Simulation summary

crystal & symmetry & method & result \\
\hline
rhombohedral Ga₂Al₂AsSb₃ & R3m & MACE-MPA-0 (machine-learned potential) & unit-cell volume (hexagonal axes) 680.8 Å³; number of formula units Z 3; volume per atom 28.37 Å³ \\
trigonal IrCu₂Al₃ & P-3m1 & DFT (PBEsol) & unit-cell volume 78.59 Å³; number of formula units Z 1 \\
orthorhombic Li₂HgGeS₂Se₂ & Fmm2 & HSE06 hybrid DFT & unit cell volume (32 atoms) 733.8 Å³ \\
triclinic PbMgCd₂TeSSe₂ & P1 & PET-OMat-S (machine-learned potential) & unit cell volume 249.6 Å³; number of formula units Z 1; volume per atom 31.20 Å³ \\